Crystal; Space group; Functional; Heat capacity at constant volume (50 K) [J/(mol K)]; Heat capacity at constant volume (100 K) [J/(mol K)]; Heat capacity at constant volume (200 K) [J/(mol K)]; Heat capacity at constant volume (298 K) [J/(mol K)]; Heat capacity at constant volume (600 K) [J/(mol K)]; Heat capacity at constant volume (1000 K) [J/(mol K)]
silver gallium aluminum telluride (Ag2GaAlTe4); I-4; r²SCAN+rVV10; 92.8; 146.4; 181.6; 190.4; 197.6; 198.4
wurtzite-kesterite CZSiS (Cu2ZnSiS4); -; r²SCAN; 45.6; 96.8; 152.8; 174.4; 192.8; 196.8
Y2InSbO7; Imma; r²SCAN; 33; 90; 172; 213; 255; 267
Ni(NO3)2·2H2O; P21/c; r²SCAN+U+rVV10; 34; 94; 164; 207; 279; 318
Tl2MnHf2Se6; C2/m; r²SCAN+rVV10; 132; 214; 256; 266; 272; 274
MgCd2Te3; Cc; r²SCAN+rVV10; 72.0; 113.4; 138.0; 144.0; 148.2; 149.4
potassium tetrahydridozincate (K2ZnH4); Pnma; r²SCAN; 38.5; 66.5; 93.1; 111.3; 142.8; 159.6
MgTiRhAl; F-43m; r²SCAN; 14.8; 45.2; 77.2; 88.4; 96.8; 98.8
BaGa2O3S; Imm2; r²SCAN; 37.1; 76.3; 120.4; 142.1; 164.5; 170.8
orthorhombic erbium cobaltate (ErCoO3); -; r²SCAN+U; 12.0; 33.0; 70.5; 92.5; 115.0; 121.0
MgZn2F6; P-31m; r²SCAN; 27.0; 83.7; 160.2; 190.8; 215.1; 221.4
CoAl4B2O10; P21/c; r²SCAN+U; 8; 53; 168; 253; 362; 400